Computed values

r2SCAN+rVV10 run on Mn₂PtTe₃I₂ (space group P3̄m1, trigonal) finished: conventional cell volume = 476.6 Å³, number of atoms in the cell = 16